Computed values

zinc-blende CdSe (F-43m), -1.6% uniaxial strain along [001] | DFT-LDA | direction-averaged hole mass mh (harmonic mean): 0.130 mₑ | strain energy Es: 0.560 meV/atom | uniaxial stress (tension positive): -0.389 GPa; vs experiment: unstrained CdSe (P63mc): hole mass = 0.6 m_e
SrCP2 (R-3m) | GLLB-SC | direction-averaged hole mass mh (harmonic mean): 0.374 mₑ
rhombohedral CuO2Y (R-3m), on the lattice of LaCuO2 | r2SCAN meta-GGA | direction-averaged hole mass mh (harmonic mean): 1.807 mₑ
GaAl2Sb2As (I-4m2) | DFT (PBEsol) | direction-averaged hole mass mh (harmonic mean): 0.110 mₑ | Hill-averaged shear modulus GH: 32.48 GPa | aggregate Young's modulus Y (VRH): 82.21 GPa | elastic stiffness c11: 108.8 GPa | elastic stiffness c12: 24.47 GPa